Calculated properties

Formula; Symmetry; Case; Method; Result
CaGa₁.₅Al₂.₅O₇; No. 15; statistically disordered mixed crystal; r²SCAN; "mean nearest neighbour distances (Al–O) 1.77 Å; mean nearest neighbour distances (Ga–O) 1.84 Å"
Cu3Sb0.25Fe0.75S4; I-42m; random alloy; r²SCAN; "mean nearest neighbour distances (Sb–S) 2.42 Å; mean nearest neighbour distances (Fe–S) 2.24 Å"
Al₀.₈₈₉In₀.₁₁₁As; No. 216; statistically disordered mixed crystal; r2SCAN+rVV10; "mean nearest neighbour distances (In–As) 2.60 Å; mean nearest neighbour distances (Al–As) 2.46 Å"
Mn₀.₂₅Zn₀.₇₅S; No. 216; statistically disordered mixed crystal; r²SCAN; "mean nearest neighbour distances (Zn–S) 2.34 Å; mean nearest neighbour distances (Mn–S) 2.40 Å"